First-principles data

formula  space group  functional  result
Fe5(PO4)4  P-1  r²SCAN  cell volume (25 atoms) 302.2 Å³
platinum monogermanide (PtGe)  P6₃mc  r²SCAN  cell volume (4 atoms) 72.32 Å³
chalcopyrite copper gallium sulfide  -  BLYP  cell volume (16 atoms) 326.1 Å³; volume per atom 20.38 Å³
rocksaline MgWN₂  -  PET-OMat-S (machine-learned potential)  cell volume (8 atoms) 79.09 Å³
rock-salt tantalum nitride  -  LAK  cell volume 87.42 Å³; number of atoms in the cell 8
MgZn13  Fm-3c  r²SCAN  cell volume 1733 Å³; number of formula units Z 8; volume per atom 15.47 Å³
Sc₃TlN  Pm-3m  r²SCAN  cell volume (5 atoms) 88.25 Å³
scandium arsenate (ScAsO₄)  Cmmm  LDA  cell volume (12 atoms) 124.4 Å³
K₃NaSn₃Se₈  P4/nbm  vdW-DF-cx  cell volume 898.8 Å³; number of atoms in the cell 30; volume per atom 29.96 Å³
Hf2SnC MAX phase  P63/mmc  rVV10  cell volume 142.6 Å³; number of formula units Z 2; volume per atom 17.83 Å³
Zn₂SeO  P-4m2  PBEsol  cell volume 130.5 Å³; number of atoms in the cell 8
MgHgSnPbP₄  I-4  PBEsol  cell volume (Z = 2) 409.7 Å³; volume per atom 25.61 Å³
Sn4As  I4/mmm  PBE  cell volume 263.3 Å³; number of formula units Z 2
Y2TeSe2  C2/m  PBEsol  cell volume 593.2 Å³; number of formula units Z 4
hcp iron  -  MEAM (force field)  cell volume (2 atoms) 23.52 Å³; volume per atom 11.76 Å³
SrCd2F6  C2/m  PBEsol  cell volume (Z = 2) 309.4 Å³